First-principles data

crystal & symmetry & case & method & result \\
\hline
NbMoSi4 & P4/mmm & (101) surface & r2SCAN & surface energy σ 2.2 J/m^2 \\
V₂WCr₃ & Cmmm & - & r2SCAN & vanadium site moment -0.97 μB; tungsten site moment -0.42 μB \\